Simulation summary

Crystal	Space group	Method	Remark	Result
monoclinic Ga₈Ag₂Cu₃	P2/m, monoclinic	r2SCAN	-	energy above the convex hull 84 meV per atom; atomisation energy per atom 3.07 eV/atom; density of states at the Fermi level 0.30 per eV per atom; bare Sommerfeld coefficient 9.2 mJ/(mol K²); density 7.46 g cm⁻³
trigonal RbCdS₂O₈	P3̄, trigonal	r2SCAN	-	energy above the convex hull 82 meV per atom; atomisation energy per atom 4.05 eV/atom; density of states at the Fermi level 0.68 per eV per atom; bare Sommerfeld coefficient 19.3 mJ/(mol K²); density 3.52 g cm⁻³
hexagonal Zr₄C₂SbAs	P6̄m2, hexagonal	r2SCAN	-	energy above the convex hull 48 meV per atom; atomisation energy per atom 6.45 eV/atom; density of states at the Fermi level 0.62 per eV per atom; bare Sommerfeld coefficient 11.68 mJ/(mol K²); density 7.05 g cm⁻³; formation energy per atom including spin-orbit coupling -1.023 eV/atom
tetragonal SnZn₂Pd₄Mg	P4/mmm, tetragonal	r2SCAN	-	energy above the convex hull 59 meV per atom; atomisation energy per atom 3.61 eV/atom; density of states at the Fermi level 0.34 per eV per atom; bare Sommerfeld coefficient 6.32 mJ/(mol K²); density 9.46 g cm⁻³; formation energy per atom including spin-orbit coupling -0.567 eV/atom
Ca2YHfAs4	P2/m	r2SCAN	-	energy above the convex hull 58 meV per atom; atomisation energy per atom 4.66 eV/atom; density of states at the Fermi level 0.32 per eV per atom; bare Sommerfeld coefficient 5.92 mJ/(mol K²); density 5.55 g cm⁻³; formation energy per atom including spin-orbit coupling -1.399 eV/atom
monoclinic Al₃Au₈La₃	C2/m, monoclinic	r2SCAN	-	energy above the convex hull 21 meV per atom; atomisation energy per atom 4.36 eV/atom; density of states at the Fermi level 0.48 per eV per atom; bare Sommerfeld coefficient 15.8 mJ/(mol K²); density 11.6 g cm⁻³; formation energy per atom including spin-orbit coupling -0.813 eV/atom
BaPd2BiSb	P21/m	r2SCAN+rVV10	-	energy above the convex hull 0.0 meV per atom; atomisation energy per atom 4.10 eV/atom; density of states at the Fermi level 0.48 per eV per atom; bare Sommerfeld coefficient 5.70 mJ/(mol K²); density 9.04 g cm⁻³; formation energy per atom including spin-orbit coupling -0.790 eV/atom
LaIrAl2	Cmcm	r2SCAN	-	energy above the convex hull 0.0 meV per atom; atomisation energy per atom 5.43 eV/atom; density of states at the Fermi level 0.72 per eV per atom; bare Sommerfeld coefficient 6.80 mJ/(mol K²); density 7.63 g cm⁻³; formation energy per atom including spin-orbit coupling -0.871 eV/atom
YbCd(OH)2Br2	P3m1	r2SCAN+rVV10	-	energy above the convex hull 67 meV per atom; atomisation energy per atom 3.77 eV/atom; density of states at the Fermi level 0.40 per eV per atom; bare Sommerfeld coefficient 7.60 mJ/(mol K²); density 5.98 g cm⁻³; formation energy per atom including spin-orbit coupling -1.649 eV/atom
tetragonal PtRh₄Ru₄	I4/mmm, tetragonal	r2SCAN	-	energy above the convex hull 9 meV per atom; atomisation energy per atom 5.86 eV/atom; density of states at the Fermi level 0.93 per eV per atom; bare Sommerfeld coefficient 19.71 mJ/(mol K²); density 13.52 g cm⁻³; formation energy per atom including spin-orbit coupling -0.013 eV/atom
monoclinic AuPdSr₄	C2/c, monoclinic	r2SCAN+rVV10	-	energy above the convex hull 69 meV per atom; atomisation energy per atom 3.10 eV/atom; density of states at the Fermi level 0.69 per eV per atom; bare Sommerfeld coefficient 9.78 mJ/(mol K²); density 4.58 g cm⁻³; formation energy per atom including spin-orbit coupling -0.425 eV/atom
monoclinic AuAg₆Te₄	Cm, monoclinic	r2SCAN+rVV10	-	energy above the convex hull 59 meV per atom; atomisation energy per atom 3.01 eV/atom; density of states at the Fermi level 0.53 per eV per atom; bare Sommerfeld coefficient 13.8 mJ/(mol K²); density 8.69 g cm⁻³; formation energy per atom including spin-orbit coupling -0.018 eV/atom
orthorhombic FeSc₂B₆	Pbam, orthorhombic	r2SCAN	-	energy above the convex hull 0.0 meV per atom; atomisation energy per atom 6.30 eV/atom; density of states at the Fermi level 0.17 per eV per atom; bare Sommerfeld coefficient 3.60 mJ/(mol K²); density 4.32 g cm⁻³
hexagonal AlAuPdZr	P6₃mc, hexagonal	r2SCAN	-	energy above the convex hull 46 meV per atom; atomisation energy per atom 4.96 eV/atom; density of states at the Fermi level 0.63 per eV per atom; bare Sommerfeld coefficient 5.96 mJ/(mol K²); density 9.89 g cm⁻³; formation energy per atom including spin-orbit coupling -0.785 eV/atom
tetragonal Ru₂GdSiP	I4mm, tetragonal	r2SCAN	-	energy above the convex hull 0.0 meV per atom; atomisation energy per atom 6.02 eV/atom; density of states at the Fermi level 0.32 per eV per atom; bare Sommerfeld coefficient 3.80 mJ/(mol K²); density 8.58 g cm⁻³
MgGa	I41/a	r2SCAN	-	energy above the convex hull 8 meV per atom; atomisation energy per atom 2.44 eV/atom; density of states at the Fermi level 0.31 per eV per atom; bare Sommerfeld coefficient 1.44 mJ/(mol K²); density 4.12 g cm⁻³
monoclinic CuRhNi₂	Cm, monoclinic	r2SCAN	-	energy above the convex hull 44 meV per atom; atomisation energy per atom 4.62 eV/atom; density of states at the Fermi level 0.75 per eV per atom; bare Sommerfeld coefficient 7.04 mJ/(mol K²); density 10.06 g cm⁻³
hexagonal Ir₃SmB₂	P6/mmm, hexagonal	r2SCAN	4f levels left out	energy above the convex hull 20 meV per atom; density of states at the Fermi level 0.29 per eV per atom; bare Sommerfeld coefficient 4.08 mJ/(mol K²); density 15.29 g cm⁻³; formation energy per atom including spin-orbit coupling -0.721 eV/atom
monoclinic AlSr₃Si₃	C2/m, monoclinic	r2SCAN	-	energy above the convex hull 47 meV per atom; atomisation energy per atom 3.75 eV/atom; density of states at the Fermi level 0.24 per eV per atom; bare Sommerfeld coefficient 3.92 mJ/(mol K²); density 3.38 g cm⁻³
tetragonal InZnCu₂Se₄	I4̄2m, tetragonal	r2SCAN	-	energy above the convex hull 17 meV per atom; atomisation energy per atom 3.25 eV/atom; density of states at the Fermi level 0.53 per eV per atom; bare Sommerfeld coefficient 10.08 mJ/(mol K²); density 5.63 g cm⁻³
Ag2ZnSnTe3S	Cm	r2SCAN+rVV10	-	energy above the convex hull 100 meV per atom; atomisation energy per atom 3.02 eV/atom; density of states at the Fermi level 0.006 per eV per atom; bare Sommerfeld coefficient 0.120 mJ/(mol K²); density 5.82 g cm⁻³; formation energy per atom including spin-orbit coupling -0.258 eV/atom
Hf6CoGa2	P-62m	r2SCAN	-	energy above the convex hull 11 meV per atom; atomisation energy per atom 5.79 eV/atom; bare Sommerfeld coefficient 22.68 mJ/(mol K²); density 12.28 g cm⁻³; formation energy per atom including spin-orbit coupling -0.396 eV/atom
FeCo5In4	P4/mmm	r2SCAN	-	energy above the convex hull 173 meV per atom; atomisation energy per atom 3.67 eV/atom; density of states at the Fermi level 0.42 per eV per atom; bare Sommerfeld coefficient 10.0 mJ/(mol K²); density 9.38 g cm⁻³
VPd2	Immm	r2SCAN	-	energy above the convex hull 0.0 meV per atom; atomisation energy per atom 4.60 eV/atom; density of states at the Fermi level 0.63 per eV per atom; bare Sommerfeld coefficient 4.44 mJ/(mol K²); density 10.12 g cm⁻³